{"compound": "Ba2V2Te2O11", "space_group": "P21/m", "system": "on the r2SCAN structure", "method": "B3LYP", "computed bandgap [eV]": 4.93}
{"compound": "VFeCoBe", "space_group": "F-43m, #216", "method": "HSE06", "computed bandgap [eV]": 1.21}
{"compound": "Ta2CoZn", "space_group": "P4/mmm, #123", "method": "vdW-DF", "computed bandgap [eV]": 0.00}
{"compound": "LaTiTaO6", "space_group": "P-31c, #163", "method": "DD-r2SCANH", "computed bandgap [eV]": 6.03}
{"compound": "Y6SnGe2Te3", "space_group": "C2/m, #12", "method": "r2SCAN+rVV10", "computed bandgap [eV]": 0.00}
{"compound": "YPdGa3", "space_group": "I-4m2, #119", "method": "r2SCAN", "computed bandgap [eV]": 0.00}
{"compound": "SrCaInN", "space_group": "Cmcm, #63", "method": "r2SCAN", "computed bandgap [eV]": 0.00}
{"compound": "PbBi30TcSe40S8", "space_group": "P1, #1", "method": "HSE06", "computed bandgap [eV]": 0.72}
{"compound": "C10H8N2", "space_group": "P21/c, #14", "method": "HSE06", "computed bandgap [eV]": 4.03}
{"compound": "ordered BeHgS0.5Te1.5", "space_group": "Pmm2, #25", "method": "r2SCAN", "computed bandgap [eV]": 0.54}
{"compound": "Sc4SiGeO10", "space_group": "I-4m2", "method": "RS-DDH", "computed bandgap [eV]": 5.41}
{"compound": "RbAcF4", "space_group": "P4/mmm", "method": "HSE06", "computed bandgap [eV]": 8.39}
{"compound": "BaMgS2", "space_group": "Pnma", "method": "HSE06", "computed bandgap [eV]": 3.32}
{"compound": "ZrNbMnFe", "space_group": "F-43m, #216", "method": "r2SCAN", "computed bandgap [eV]": 0.00}
{"compound": "C14H13Ag2NO5P2", "space_group": "P-1, #2", "method": "HSE06", "computed bandgap [eV]": 4.13}
{"compound": "UO2(C2O4)·3H2O", "space_group": "P21/c, #14", "method": "r2SCAN+rVV10", "computed bandgap [eV]": 2.53}